| crystal | functional | remark | result |
|---|---|---|---|
| glassy lanthanum aluminum oxynitride (Al/(La+Al) = 0.46, N/(N+O) = 0.28) | r2SCAN with HSE06's shift | a learned potential made the glass | theoretical optical gap E_opt from Tauc extrapolation 3.662 eV; n at 633 nm 2.101 |
| glassy Ge0.49Te0.17Se0.29S0.05 | r2SCAN with HSE06's shift | a learned potential made the glass; this method failed a lab check: Tauc gap, between like materials | theoretical optical gap E_opt from Tauc extrapolation 0.540 eV |